HSE06+SOC gives electrons in HfZrTiNi2Pd2As4 (Pm) a S at carrier concentration 1e+18 cm⁻³ and T = 300 K of 0 μV K⁻¹, a S at carrier concentration 1e+19 cm⁻³ and T = 300 K of -1 μV K⁻¹, a S at carrier concentration 1e+20 cm⁻³ and T = 300 K of -10 μV K⁻¹ and a S at carrier concentration 1e+21 cm⁻³ and T = 300 K of -35 μV K⁻¹.
DFT-r2SCAN gives crystalline W3Ni on amorphous ZrO2 (remark: a learned potential made the glass) a work function Φ of the detached electrode of 4.698 eV and a work of separation with slabs frozen at the interface geometry of 3.140 J/m2.
DFT-HSE06 predicts that Co2Cu2Ni3 (Cm) (remark: doubtful: the cell isn't fully relaxed) has a formation energy per atom of -0.02 eV/atom.
DFT-r2SCAN predicts that KZnSeF (P63mc) has a conduction-band density-of-states effective mass of 0.27 mₑ, a 300 K effective density of conduction-band states N_C of 3.5e+18 cm^-3, a gap to the next-higher conduction band of 0.27 eV, a hole mass of 0.83 mₑ, an effective hole mass for density of states calculations of 2.9 mₑ and an effective density of states at the valence band edge at 300 K of 1.2e+20 cm^-3.
r2SCAN+SOC predicts that electrons in HgCdS2 (P3m1) (remark: The undoped crystal's own electrons and holes change the coefficient by 10 μV/K or more up to 10¹⁸ per cm³ at 900 K, and the second set's often at heavier doping and lower temperature too. Those values hang on the gap, and on giving electrons and holes the same relaxation time. r2SCAN usually makes a gap too narrow. HSE06 gives these bands a gap of 1.17 eV) has a max. power factor/τ (T = 300 K) of 1.1 ×10¹⁰ W/(m K² s), a max. power factor/τ (T = 600 K) of 3.0 ×10¹⁰ W/(m K² s) and a max. power factor/τ (T = 900 K) of 5.6 ×10¹⁰ W/(m K² s).
r2SCAN+U predicts that Cr2ReO6 (P42/mnm) has an E_hull of 11 meV atom⁻¹, a calculated density of 6.94 g cm⁻³ and a SOC-corrected formation energy of -2.135 eV/atom.
DFT-r2SCAN gives LiAl3P2S2 (P-4m2) a clamped-ion permittivity ε_∞ computed with the r2SCAN functional of 5.40.
r2SCAN+rVV10 predicts that α-PtI4 has an E_hull of 0.0 meV atom⁻¹, a cohesive energy of the solid of 2.55 eV/atom, a calculated density of 6.69 g cm⁻³ and a SOC-corrected formation energy of -0.149 eV/atom. Experimentally, PtI4 (I41/a) has a density of 6.064 g/cm³. Experimentally, PtI4 (phase not stated) has a cohesive energy of 2.22 eV per atom (heats of formation) and a formation enthalpy of -0.151 eV/atom (298 K).
DFT-r2SCAN gives CaAlSi (I41md) an average volume of calcium atoms by Bader partitioning of 14.5 Å3, an average volume of aluminum atoms by Bader partitioning of 14.5 Å3 and an average volume of silicon atoms by Bader partitioning of 37.1 Å3.
G0W0 from r2SCAN gives Pt5ZnP (P4/mmm) a hot-electron lifetime at 2 eV (G0W0) of 11.6 fs, a single-shot GW inelastic MFP of excited electrons at 2 eV of 8.4 nm, a single-shot GW inelastic MFP of excited electrons at 5 eV of 2.45 nm, an inelastic lifetime τ of 2 eV holes in the G0W0 approximation of 5.3 fs and a hole λ_inel (2 eV, G₀W₀) of 1.5 nm.
DFT-r2SCAN gives Ti2GaN MAX phase a volume of 12.9 Å3/atom.
r2SCAN+U gives La2ZnCoO6 (R-3) a largest local spin moment inside an integration sphere of 1.07 μ_B.
r2SCAN+rVV10 with HSE06 band edges predicts that AlF3 (10-11) contacted by Pr (0001) (remark: this method failed a lab check: a barrier's change between two metals on one substrate; 4f levels left out) has an E_c − E_F at the interface of 2.41 eV and an E_F − E_v at the interface of 8.33 eV.
r2SCAN+U+rVV10 predicts that BaMnIn2I6 (R3) has an E_hull of 105 meV atom⁻¹, a calculated density of 4.55 g cm⁻³ and a SOC-corrected formation energy of -0.969 eV/atom.
r2SCAN+U gives ZnMn2O4 (I41/amd) (at 300 K) a wavenumber below which modes carry 50% of the heat in a polycrystal with 100 nm grains of 98 1/cm and a wavenumber below which modes carry 90% of the heat in a polycrystal with 100 nm grains of 330 1/cm.
DFT-r2SCAN gives SrIrPdGe2 (I-4m2) a hyperbolic bandwidth of 0.00 eV and a ⟨ε_2^inter⟩ (800–2500 nm) of 27.
r2SCAN shifted to the HSE06 gap+SOC predicts that PbSbO2At (Cmcm) has a theoretical absorption edge offset above E_g of 0.25 eV, a direct absorption edge (α = 10 μm⁻¹) of 2.62 eV, an α_dir(589 nm) of 4.6 per μm and an ideal solar conversion efficiency of a 0.5 micron thick PV cell without phonon-assisted absorption of 20.8 %.
r2SCAN+rVV10 shifted to the HSE06 gap predicts that CsK2LaCl6 (R3) has a direct absorption edge (α = 1 μm⁻¹) of 6.77 eV, a theoretical absorption edge offset above E_g of 0.13 eV, a direct absorption edge (α = 10 μm⁻¹) of 6.83 eV, an α_dir(589 nm) of 0.00 per μm and an ideal solar conversion efficiency of a 0.5 micron thick PV cell without phonon-assisted absorption of 0.0 %.
r2SCAN+rVV10 gives La12Co5Ir (C2/m) a magnetization M of 0.00 μ_B/atom.
HSE06+SOC predicts that holes in In2SiTe6 (C2/c) has a max. power factor/τ (T = 300 K) of 12 ×10¹⁰ W/(m K² s), a max. power factor/τ (T = 600 K) of 18 ×10¹⁰ W/(m K² s) and a max. power factor/τ (T = 900 K) of 20 ×10¹⁰ W/(m K² s).
DFT-r2SCAN gives MgPd2 (Pnma) an upper limit of the phonon spectrum of 290 1/cm, a centroid of the phonon DOS of 166 1/cm, a Debye characteristic temperature from the first moment of the phonon spectrum of 319 K, a largest phonon band gap of 37 1/cm, a vibrational energy at 0 K of 30.9 meV atom⁻¹ and a specific heat c_v at 298 K of 0.296 J g⁻¹ K⁻¹.
r2SCAN+SOC predicts that Na5SrTaP4 (Cc) has a valence-band spin splitting of 6 meV, a spin-splitting energy ΔE (CB) of 0.00 meV and a conduction band spin splitting parameter α_c of 0.07 eV Å.
HSE06+SOC predicts that holes in Sc2TiO5 (Cmcm) has a S at carrier concentration 1e+18 cm⁻³ and T = 600 K of 715 μV K⁻¹, a S at carrier concentration 1e+19 cm⁻³ and T = 600 K of 517 μV K⁻¹, a S at carrier concentration 1e+20 cm⁻³ and T = 600 K of 321 μV K⁻¹ and a S at carrier concentration 1e+21 cm⁻³ and T = 600 K of 143 μV K⁻¹.
r2SCANh predicts that orthorhombic Ru2Si3 has a theoretical electronic band gap of 1.10 eV. As measured, it has a band gap of 1.1 eV (300 K).
r2SCAN+D4 gives Ga5PAs2Sb2 (R3m) a volume of 24.3 Å3/atom.
r2SCAN+rVV10 gives C7H11NO4 (P21) an energy offset between the first and second valence bands of 0.00 eV.
r2SCAN+rVV10 gives In2Se2S (P61) a calculated density of 5.04 g cm⁻³, an energy relative to competing phases of 13 meV atom⁻¹ and a cohesive energy of the solid of 3.43 eV/atom.
SCAN predicts that Ag2ReCl6 (Fm-3m) has a largest local magnetic moment (spin contribution) of 2.224 μ_B.
DFT-HSE06 predicts that C in an interstitial position in O60Sn20Zn20 glass (arithmetic mean over sites) (remark: this method missed its lab check; a learned potential made the glass; only 1 of 6 sites gave a value) has a vertical defect level above E_v, charge state +3 to +4 of -0.48 eV, a vertical CTL (+3 → +4) depth from the CBM of 3.15 eV, a vertical defect level above E_v, charge state +3 to +2 of 2.66 eV, a vertical CTL (+3 → +2) depth from the CBM of 0.00 eV, a vertical defect level above E_v, charge state 0 to +1 of 0.64 eV and a vertical CTL (0 → +1) depth from the CBM of 1.76 eV.
DFT (LDA) predicts that CsNCO (R3m) has a formation energy per atom of -1.09 eV/atom.
DFT-PBEsol predicts that Pd2Pt2Al (I4/mmm) (+1% strain applied along the [100] axis) has a volume of 14.5 Å3/atom.
DFT-PBEsol predicts that Mg4PbSiO8 (P3m1) has an electron effective mass m* of 0.43 mₑ.